Calculations on conduction electrons in half-Heusler LiAlSi with r2SCAN+SOC (remark: The undoped crystal's own electrons and holes change the coefficient by 10 μV/K or more up to 10¹⁹ per cm³ at 600 K and up to 10²⁰ at 900 K, and the second set's often at heavier doping and lower temperature too. Those values, of which some even have their sign reversed, hang on the gap, and on giving electrons and holes the same relaxation time. r2SCAN usually makes a gap too narrow. HSE06 gives these bands a gap of 0.47 eV) yield a highest power factor over relaxation time (300 K) of 7.8 ×10¹⁰ W/(m K² s), a highest power factor over relaxation time (600 K) of 21 ×10¹⁰ W/(m K² s) and a highest power factor over relaxation time (900 K) of 47 ×10¹⁰ W/(m K² s).

Calculations on TlZnScF6 (space group Imma) with r2SCAN shifted to the HSE06 gap yield a refractive index at long wavelengths of 1.55, an electronic permittivity of 2.39, a refractive index at 589 nm of 1.56, a birefringence at long wavelengths of 0.006, a birefringence at 589 nm of 0.005 and a Abbe number of 53.

With r2SCAN+rVV10, we obtain for KCrP2Se5S2 (space group C2) a distance to the next valence band of its spin of 0.01 eV.

Calculations on CdBeSe2 (space group I-42d) (at a temperature of 300 K) with r²SCAN yield a lattice thermal conductivity of 7.2 W/(m K), an isotopically pure lattice thermal conductivity of 7.4 W/(m K), a lattice thermal conductivity in 100 nm grains of 3.1 W/(m K), a lattice thermal diffusivity of 4.3 mm²/s, an isochoric heat capacity of 1.66 MJ/(m³ K) and a heat capacity weighted anharmonic linewidth percent of frequency of 0.92.

Calculations on the (10-10) facet of RhCu2 (space group P-3m1) (outermost layer half a layer of Rh, subsurface Cu) with r²SCAN yield a surface energy of 2.0 J/m².

Calculations on Hf4SeS (space group P-6m2) with HSE03 yield a density of states within about 0.2 eV of the Fermi level of 0.369 states/eV per atom.

With r2SCAN+rVV10, we obtain for Cr2SnTe4 (space group Fd-3m) a states at the Fermi level of 0.60 per eV per atom.

With HSE06, we obtain for Zr2MoC (space group P-6m2) a volume of 17 Å³ per atom.

Calculations on Na2CaUO4 (space group P2/m) with r2SCAN+U yield an other spins edge below the valence band top of 2.81 eV and an other spins edge above the conduction band bottom of 0.28 eV.

With r²SCAN, we obtain for the (10-10) facet of AlB2-type vanadium diboride (space group P6/mmm) (outermost layer half a layer of V, subsurface B) a surface energy of 3.3 J/m².

Calculations on Y12Co35AuB24 (space group Cmmm) with r²SCAN yield a shear modulus of 137 GPa and a Young's modulus of 336 GPa.

With r2SCAN+U shifted to the HSE06 gap, we obtain for Sr6Co5O15 (space group C2) a refractive index at long wavelengths of 2.24, an electronic permittivity of 5.01, a refractive index at 589 nm of 2.42, a birefringence at long wavelengths of 0.272, a birefringence at 589 nm of 0.377 and an onset of direct absorption at 1 per μm of 2.44 eV.

Calculations on Ca3FeRhO6 (space group R-3c) with r2SCAN+U yield a rms displacement at 298 K (Ca, c) of 0.081 Å, a rms displacement at 298 K (Ca, perpendicular to c) of 0.076 Å, a rms displacement at 298 K (Fe, c) of 0.064 Å, a rms displacement at 298 K (Fe, perpendicular to c) of 0.069 Å, a rms displacement at 298 K (Rh, c) of 0.052 Å and a rms displacement at 298 K (Rh, perpendicular to c) of 0.056 Å.

Calculations on Zn on Y's site in amorphous Y2O3 with HSE06 (remark: this method failed its lab check; a learned potential made the glass) yield a standard deviation over sites of the transition level above valence band (0/-1) of 0.24 eV.

Calculations on Ti3ReRh2 (space group P4/mmm) with r²SCAN yield a mean Bader basin volume (Ti) of 9.3 Å³, a mean Bader basin volume (Re) of 21.1 Å³ and a mean Bader basin volume (Rh) of 20.0 Å³.

With r²SCAN, we obtain for LaAgAl3 (space group I4mm) an elastic constant (C11) of 138 GPa, an elastic constant (C12) of 41.6 GPa, an elastic constant (C13) of 63.8 GPa, an elastic constant (C33) of 122 GPa, an elastic constant (C44) of 57.1 GPa and an elastic constant (C66) of 52.5 GPa.